Compound & Space group & System & Method & Remark & Result & experiment \\
\hline
Sc4InGeC2 & P-6m2 & - & DFT-r2SCAN & - & near-Fermi-level density of states (DOS, window half-width ≈ 0.2 eV) 0.335 states/eV per atom & - \\
La2Zn3Ge & Pmm2 & - & DFT-r2SCAN & - & near-Fermi-level density of states (DOS, window half-width ≈ 0.2 eV) 0.836 states/eV per atom; Drude ħω_p (rms average over x, y and z) 3.072 eV; direction-averaged resistivity scaling figure of merit (ρ$_{0λ}$) 18.17 10⁻¹⁶ Ω m² & - \\
ScZnAlGe2 & P3m1 & - & DFT-r2SCAN & - & mean net atomic charge of Sc from Bader analysis 1.59 e; mean net atomic charge of Zn from Bader analysis 0.23 e; mean net atomic charge of Al from Bader analysis 1.82 e; mean net atomic charge of Ge from Bader analysis -1.82 e & - \\
β′-MoO$_3$ & - & +1% biaxial strain in the (001) plane & DFT-PBEsol & doubtful & ⟨ε$_∞$⟩ 6.101; static refractive index n(0) averaged over directions 2.470 & unstrained MoO3 (Pnma): electronic permittivity 5.31, refractive index 2.3 \\
BaLuCuTe$_2$Se & Cmcm & - & r2SCAN+rVV10 & - & ΔE$_{hull}$ 1 meV/atom; E$_{coh}$ 4.66 eV per atom; mass density 7.03 g/cm3; E$_{form}$ (SOC) -1.543 eV per atom & - \\
CuSc$_6$Br$_{10}$ & P-1 & - & r2SCAN+rVV10 & - & minimum copper–scandium bond distance d$_{min}$ 2.50 angstrom; minimum scandium–bromine bond distance d$_{min}$ 2.63 angstrom & - \\
Ca1 Fe1 Nb1 O6 Sr1 & C2/c & - & r2SCANh & - & largest local moment 3.94 μB; magnetization 0.00 T; ferromagnetic stabilization energy relative to the lowest competing magnetic order -148 meV per magnetic atom & - \\
alpha-HfNBr & - & negative charge carriers (e⁻) & r2SCAN+SOC & - & thermoelectric power (TEP) at 300 K with doping of 1e+18 per cubic centimetre -495 μV/K; thermoelectric power (TEP) at 300 K with doping of 1e+19 per cubic centimetre -297 μV/K; thermoelectric power (TEP) at 300 K with doping of 1e+20 per cubic centimetre -105 μV/K; thermoelectric power (TEP) at 300 K with doping of 1e+21 per cubic centimetre -12 μV/K & - \\
LiBeN & P21/c & - & DFT-r2SCAN & - & highest polar LO phonon frequency 1148 1/cm & - \\
ordered BaTe$_{0.5}$S$_{0.5}$ & R3m & - & DFT-HSE06 & - & theoretical bandgap 2.42 eV & - \\
Rh2CrGe & I4/mmm & - & DFT-r2SCAN & - & density of states at the Fermi energy 0.37 per eV per atom & - \\
TlScMo$_2$O$_8$ & P-3m1 & (0001) surface plane & r2SCAN+rVV10 & may be polar & γ$_{surf}$ 0.70 J m⁻² & - \\
Sr$_3$Al$_3$Ge$_2$SbO$_{14}$ & P321 & negative charge carriers (e⁻) & r2SCAN+SOC & - & thermoelectric power (TEP) at 900 K with doping of 1e+18 per cubic centimetre -533 μV/K; thermoelectric power (TEP) at 900 K with doping of 1e+19 per cubic centimetre -336 μV/K; thermoelectric power (TEP) at 900 K with doping of 1e+20 per cubic centimetre -155 μV/K & - \\
YScGeO$_5$ & C2/c & (100) surface plane, O-terminated, with O and YScGeO beneath, from the bulk band edges & DFT-HSE06 & - & surface IP 7.79 eV & - \\
BaLaCuSe$_3$ & Pnma & at 300 K & r2SCAN+rVV10 & - & median velocity of phonons carrying heat along the worst-conducting direction 1.5 km s⁻¹; τ$_{median}$ of heat carriers along the axis of smallest κ 15 ps & - \\
KTaO$_3$/BaZr$_{0.5}$Ti$_{0.5}$O$_3$ interface, pseudomorphic on KTaO$_3$(001) & - & - & a dielectric-dependent hybrid+SOC & - & valence band step from the second layer to the first layer -0.123 eV; theoretical bandgap of the first layer 3.775 eV; theoretical bandgap of the second layer 4.118 eV & - \\